Cr2 Mo1 Na3 O6 [C2/m] by r2SCAN+U → formation energy relative to the convex hull 5 meV/atom, crystallographic density D_x 4.73 g/cm³
LaMg2SnGe [I4mm] by DFT (r2SCAN) → 5d-projected local density of states at the Fermi level per eV per lanthanum atom 0.95, 4f-projected local density of states at the Fermi level per eV per lanthanum atom 0.14, 5s-projected local density of states at the Fermi level per eV per tin atom 0.060, 5p-projected local density of states at the Fermi level per eV per tin atom 0.42, 4s-projected local density of states at the Fermi level per eV per germanium atom 0.060, 4p-projected local density of states at the Fermi level per eV per germanium atom 0.39
Ce1 Hf1 O8 Ti2 [I4̄] by DFT (r2SCAN) → atomic volume 11.4 Å³/atom
Cu6 F11 Mg1 O1 [P1] by r2SCAN+U → first-neighbor distance r(Cu–O) 1.81 angstrom, first-neighbor distance r(Cu–F) 1.88 angstrom, first-neighbor distance r(Mg–F) 1.91 angstrom
Y3Pd4Sn [Pm] by DFT (r2SCAN) → tin 5p occupation number per atom 2.9, occupied Sn 5p band center relative to the Fermi level -3.05 eV
ThPt2B2C [I4/mmm] by DFT (r2SCAN) → first-neighbor distance r(B–C) 1.49 angstrom, first-neighbor distance r(Pt–B) 2.28 angstrom, first-neighbor distance r(Th–C) 2.71 angstrom
Ca2 F8 V1 [C2/m] by r2SCAN+U → formation energy relative to the convex hull 0.0 meV/atom, crystallographic density D_x 3.26 g/cm³
Co3Al2 [R-3m] by MS0 → net spin moment 0.60 μB per atom
C6H4CdN2O4S3 [P212121] by r2SCAN+rVV10 → Cd-site V_zz 6.84 ×10²¹ V/m², cadmium electric field gradient (EFG) asymmetry parameter 0.59
WMoTe2Se2 [P3m1] by r2SCAN+rVV10 → formation energy relative to the convex hull 53 meV/atom, cohesive energy per atom 4.54 eV atom⁻¹, crystallographic density D_x 8.33 g/cm³, formation energy per atom including spin-orbit coupling -0.391 eV atom⁻¹
In1 Sn1 V6 [Pm3̄] by DFT (r2SCAN) (remark: metallic, and in good metals electrons carry most of the heat) → Pugh's ratio B/G 1.78, speed of sound (longitudinal) 5.31 km s⁻¹, v_t 3.01 km s⁻¹, average sound velocity 3.35 km s⁻¹, characteristic Debye temperature Θ 396 K, κ_L,min 0.99 W m⁻¹ K⁻¹
monoclinic lanthanum tantalate [P2₁/c], substitutional F on the O site, Wyckoff position 4e at (0.16, -0.01, 0.14) by r2SCAN with HSE06 band edges (remark: further charges may be stable) → no. of unpaired e⁻ (charge +1) 0.00, no. of unpaired e⁻ (charge 0) 1
PbTiO₃/KNb₀.₅Sb₀.₅O₃ heterojunction, pseudomorphic on SrTiO₃(001) by a dielectric-dependent hybrid+SOC → valence band discontinuity ΔE_v (positive if higher in PbTiO₃) 1.599 eV, calculated E_g(PbTiO₃) 2.410 eV, calculated E_g(KNb₀.₅Sb₀.₅O₃) 4.954 eV
Mn3Cr2O8 [C2/m] by r2SCAN+U → elastic modulus c11 239 GPa, elastic modulus c12 98.0 GPa, elastic modulus c13 64.6 GPa, elastic modulus c22 358 GPa, elastic modulus c23 90.1 GPa, elastic modulus c33 210 GPa
Cu1 Ni4 Rh4 [I4/mmm] by DFT (r2SCAN) → on-site magnetic moment m_Ni 0.93 μB, on-site magnetic moment m_Rh 0.94 μB, on-site magnetic moment m_Cu 0.09 μB
Ba3 O6 Sb2 [P1̄] by DFT (r2SCAN) → vibrational free energy F_vib at T = 50 K 45 meV/atom, vibrational free energy F_vib at T = 100 K 40 meV/atom, vibrational free energy F_vib at T = 200 K 21 meV/atom, vibrational free energy F_vib at T = 298 K -7 meV/atom, vibrational free energy F_vib at T = 600 K -134 meV/atom, vibrational free energy F_vib at T = 1000 K -359 meV/atom